Task: estimate the PBE+D3(BJ) result for niobium tetrachloride (NbCl4) [C2/m].
Answer: cell volume (Z = 4) 494.1 Å³

Task: estimate the r²SCAN+rVV10 result for tin telluride (SnTe) [P63/mmc].
Answer: cell volume V 129.4 Å³ and number of formula units Z 2

Q: What does DFT-r2SCAN give for Fe3MnN4 [P3m1]?
A: The volume of the conventional unit cell (8 atoms) is 87.76 Å³ and the volume per atom is 10.97 Å³.

Task: estimate the DFT-r2SCAN result for cubic quadruple perovskite HgMn7O12.
Answer: unit cell volume 401.2 Å³ and number of atoms in the cell 40

Task: estimate the DFT-PBEsol result for PbSeSn2Te2 [P3m1].
Answer: volume of the conventional unit cell 181.0 Å³ and number of formula units Z 1

Q: What does DFT-r2SCAN give for Tb2CH2 [P-3m1]?
A: The cell volume (5 atoms) is 70.90 Å³.

Task: estimate the DFT-PBEsol result for Bi2ClLaO4 [P4/mmm].
Answer: unit cell volume (Z = 1) 139.3 Å³

Q: What does r²SCAN+SOC give for AlIr3Si2 [P4/mmm]?
A: The conventional cell volume is 79.74 Å³ and the number of atoms in the cell is 6.

Task: estimate the SevenNet-0 (machine-learned potential) result for WSn2 [Fddd].
Answer: cell volume V (48 atoms) 1028 Å³

Q: What does MACE-MPA-0 (machine-learned potential) give for LaPd2Ga [R-3m]?
A: The volume of the conventional unit cell (hexagonal axes, 12 atoms) is 255.5 Å³.

Q: What does PET-OMat-S (machine-learned potential) give for Hf2CuPd [Fm-3m]?
A: The volume of the conventional unit cell (16 atoms) is 283.8 Å³ and the volume per atom is 17.74 Å³.

Task: estimate the DFT-PBEsol result for AuO6SbZr2 [P4/mmm].
Answer: volume of the conventional unit cell 134.2 Å³ and number of formula units Z 1